Computed values

Within DFT (LDA), Pb6ScCa [#123] (remark: doubtful: it includes the strain energy of another functional's geometry) is found to have a formation energy of -0.3 eV/atom.
Within DFT (r2SCAN), ZrPt6Sn [P4/mmm] is found to have a formation energy of -0.8 eV/atom.